1. PrRhNiSnSb (space group P4/nmm): PBEsol+DMFT γel 7.270 mJ/(mol K²)
2. TiIrZn (space group P-3m1): r2SCAN+DMFT at 600 K with a fixed double counting DMFT magnetic-ion character of the band-edge states (lesser of the two edge values, 0 if there is no gap or a broad band defines it) 0.00 %, electronic heat capacity coefficient by DMFT 1.5 mJ/(mol K²)
3. YRu2NiGa4 (space group R-3m), on the lattice of YCo2NiGa4: PBEsol+DMFT γel 9.160 mJ/(mol K²)
4. Zr2As (space group P-62m): r²SCAN energy above the convex hull 46 meV/atom, E_coh 5.75 eV/atom, Fermi-level density of states 0.73 per eV per atom, γ_bare 5.13 mJ/(mol K²), density 7.16 g/cc
5. DyPaNi2B8 (space group I4/mmm): r2SCAN, harmonic ratio of the frequencies just above and just below the lowest phonon gap in r2SCAN (1 for a gapless spectrum) 1.13, zero-point energy (r2SCAN) 87.4 meV/atom, phonon entropy at 298 K calculated with r2SCAN 188 J/(mol K)
6. Ca2Ni (space group C2/m): r2SCAN+rVV10 energy above the convex hull 52 meV/atom, E_coh 3.13 eV/atom, Fermi-level density of states 0.58 per eV per atom, γ_bare 4.08 mJ/(mol K²), density 2.81 g/cc
7. TmPt2Si2 (space group I4/mmm): r²SCAN (remark: 4f levels left out) energy above the convex hull 65 meV/atom, Fermi-level density of states 0.52 per eV per atom, γ_bare 6.15 mJ/(mol K²), density 12.17 g/cc, formation energy per atom including spin-orbit coupling -1.043 eV/atom
8. Ba2PdAu2 (space group C2/m): r²SCAN energy above the convex hull 10 meV/atom, E_coh 3.75 eV/atom, Fermi-level density of states 0.47 per eV per atom, γ_bare 5.50 mJ/(mol K²), density 8.59 g/cc, formation energy per atom including spin-orbit coupling -0.737 eV/atom
9. Mg2NiAs2 (space group P6_3/mmc): r²SCAN energy above the convex hull 135 meV/atom, E_coh 3.26 eV/atom, Fermi-level density of states 0.59 per eV per atom, γ_bare 6.95 mJ/(mol K²), density 5.00 g/cc
10. Ca6Ag5 (space group Immm): r²SCAN energy above the convex hull 52 meV/atom, E_coh 2.68 eV/atom, Fermi-level density of states 0.78 per eV per atom, γ_bare 20.1 mJ/(mol K²), density 4.34 g/cc
11. SmPd2Si (space group Pnma): r²SCAN energy above the convex hull 0.0 meV/atom, Fermi-level density of states 0.39 per eV per atom, γ_bare 3.68 mJ/(mol K²), density 8.99 g/cc
12. V3Zn2N (space group P4_132): r²SCAN energy above the convex hull 0.0 meV/atom, E_coh 4.27 eV/atom, Fermi-level density of states 0.27 per eV per atom, γ_bare 3.84 mJ/(mol K²), density 7.13 g/cc